DFT results

According to TASK, monoclinic Pb<sub>2</sub>SnZnTe<sub>4</sub> in Pm has a hole mass (harmonic mean over directions) of 0.650 m_e and a median energy of the optical transitions of 4.190 eV.

At the r2SCAN+rVV10 level, rhombohedral CaZrNi<sub>2</sub>Sb<sub>2</sub> in R3m (remark: doubtful: the gap is so narrow that the bands may be inverted) shows a hole mass (harmonic mean over directions) of 0.438 m_e.

According to DFT-HSE06, SrPb4S5 in Immm has a hole mass (harmonic mean over directions) of 0.223 m_e, a shear modulus (Hill average) of 31.16 GPa, a Young's modulus (Hill average) of 78.89 GPa, a highest zone-centre vibration of the computed cell of 239.4 cm⁻¹, a Poisson's ratio (Hill average) of 0.266 and a longitudinal speed of sound in a polycrystal of 3.827 km/s.

According to GLLB-SC, orthorhombic HgZn<sub>2</sub>Te<sub>3</sub> in Imm2 has a hole mass (harmonic mean over directions) of 0.140 m_e.

At the GLLB-SC level, BaSrPb2Se4 in P2/m shows a hole mass (harmonic mean over directions) of 0.413 m_e.

According to DFT-r2SCAN, cubic Cs<sub>3</sub>SO<sub>4</sub>F in P-43m (remark: doubtful) has a hole mass (harmonic mean over directions) of 2.922 m_e.

At the DFT-PBEsol level, trigonal NaPbLaBr<sub>6</sub> in P3 shows a hole mass (harmonic mean over directions) of 1.068 m_e.

According to DFT-PBEsol, AuAlSnSe4 in I-4 has a hole mass (harmonic mean over directions) of 0.169 m_e, a shear modulus (Hill average) of 16.00 GPa, a Young's modulus (Hill average) of 41.50 GPa, an elastic constant C11 of 47.01 GPa and an elastic constant C12 of 22.45 GPa.

According to DFT-PBEsol, tetragonal Rb<sub>4</sub>GaI<sub>5</sub> in I4 has a hole mass (harmonic mean over directions) of 1.706 m_e, a shear modulus (Hill average) of 5.37 GPa, a Young's modulus (Hill average) of 13.96 GPa, an elastic constant C11 of 26.35 GPa and an elastic constant C12 of 6.73 GPa.

According to DFT-PBEsol, cubic Ag<sub>2</sub>HfSeO<sub>6</sub> in Fm-3m (remark: doubtful: two programs disagree under PBEsol) has a hole mass (harmonic mean over directions) of 2.560 m_e.

At the DFT (LDA) level, trigonal Pb<sub>2</sub>CdS<sub>2</sub>Se in P-3m1 shows a hole mass (harmonic mean over directions) of 0.504 m_e.

At the DFT (LDA) level, AlGaTe3 in Cc shows a hole mass (harmonic mean over directions) of 0.595 m_e, a shear modulus (Hill average) of 19.24 GPa, a Young's modulus (Hill average) of 47.94 GPa, a highest zone-centre vibration of the computed cell of 338.5 cm⁻¹, a Poisson's ratio (Hill average) of 0.246 and a longitudinal speed of sound in a polycrystal of 3.297 km/s.

According to TASK, tetragonal Ba<sub>3</sub>CaH<sub>4</sub>N<sub>4</sub> in I4mm (remark: doubtful) has a hole mass (harmonic mean over directions) of 1.004 m_e.

At the DFT-PBEsol level, beta-MgMoO<sub>4</sub> (+1.5% [100] uniaxial strain) (remark: doubtful) shows a hole mass (harmonic mean over directions) of 2.968 m_e.

According to LMBJ, monoclinic Zn<sub>3</sub>HgSSe<sub>3</sub> in Pm has a hole mass (harmonic mean over directions) of 0.480 m_e.

According to HLE17, PbMg4SeTe4 in I4/mmm (remark: doubtful) has a hole mass (harmonic mean over directions) of 0.514 m_e.